Computed values

With r2SCAN with HSE06 band edges, we obtain for a N_O center in barium metatantalate (BaTa2O6) in P-31m (remark: further charges may be stable) a (+3/+2) CTL below the CBM of 5.48 eV, a (+2/+1) CTL above the VBM of 1.52 eV, a (+2/+1) CTL below the CBM of 4.41 eV, a (+1/-1) CTL above the VBM of 1.78 eV and a (+1/-1) CTL below the CBM of 4.16 eV.
With r2SCAN with HSE06 band edges, we obtain for a Fe_Zr center in ordered Zr0.5Ti0.5O2 in P2/c (remark: further charges may be stable) a (+4/+3) CTL below the CBM of 4.06 eV, a (+3/+1) CTL above the VBM of 1.10 eV, a (+3/+1) CTL below the CBM of 3.65 eV, a (+1/0) CTL above the VBM of 1.20 eV and a donor ionization energy (+1/0) of 3.55 eV.